{"compound": "CaCrF₅", "space_group": "C2/c", "method": "HSE06", "volume of the unit cell (28 atoms) [Å³]": 401.6}
{"compound": "Al₅CoFe₄", "space_group": "P4/mmm", "method": "PBEsol", "unit cell volume (10 atoms) [Å³]": 114.5, "volume per atom [Å³]": 11.45}
{"compound": "Al₃Ti₂W", "space_group": "P-3m1", "method": "LDA", "unit-cell volume (Z = 1) [Å³]": 90.21, "volume per atom [Å³]": 15.03}
{"compound": "IrNi₂Sb₆", "space_group": "P-31m", "method": "SevenNet-l3i5 (machine-learned potential)", "remark": "doubtful: it relaxed to a cell whose proportions differ from the given one's by over 8%", "unit cell volume (9 atoms) [Å³]": 199.6}